DFT results

Ga₂IrSi₂ (C2/m, No. 12) / r2SCAN / total magnetic moment per formula unit 0.00 Bohr magnetons
Mn3FePd3Ni (Imm2) / AM05 (remark: not the ground state) / total magnetic moment per formula unit 16.07 Bohr magnetons
WNb₇Ta₇PtO₄₀ (Cm, No. 8) / r2SCANh / total magnetic moment per formula unit 0.00 Bohr magnetons
Au₂K₄Te (Cmmm, No. 65) / r2SCAN / total magnetic moment per formula unit 0.00 Bohr magnetons
TlPtGd₂ (P4/mmm, No. 123) / r2SCAN / total magnetic moment per formula unit 11.07 Bohr magnetons
PdCoMn₂N (P4/mmm, No. 123) / r2SCAN / total magnetic moment per formula unit 9.48 Bohr magnetons
cotunnite strontium fluoride / r2SCAN / total magnetic moment per formula unit 0.00 Bohr magnetons
FeIr₂Zr (P4/mmm, No. 123) / LDA (VWN) (remark: another spin order may be lower) / total magnetic moment per formula unit 1.66 Bohr magnetons
Ag₂S₃ (Fdd2, No. 43) / r2SCAN / total magnetic moment per formula unit 0.00 Bohr magnetons
WRa₂O₅ (P1, No. 1) / HSE06 / total magnetic moment per formula unit 0.00 Bohr magnetons
Cs6Pd2Pt (P-62m) / PBE / total magnetic moment per formula unit 0.00 Bohr magnetons
hematite (iron(III) oxide) / HSE06 / total magnetic moment per formula unit 0.00 Bohr magnetons